compound & symmetry & functional & result \\
\hline
calcium zinc oxysulfide (CaZnOS) & Cmc2$_{1}$ & r2SCAN meta-GGA & mean phonon frequency (Ca) 202 cm-1; mean phonon frequency (Zn) 167 cm-1; mean phonon frequency (O) 413 cm-1; mean phonon frequency (S) 234 cm-1 \\
ZnSeF & C2 & r2SCAN meta-GGA & mean phonon frequency (Zn) 167 cm-1; mean phonon frequency (Se) 152 cm-1; mean phonon frequency (F) 266 cm-1 \\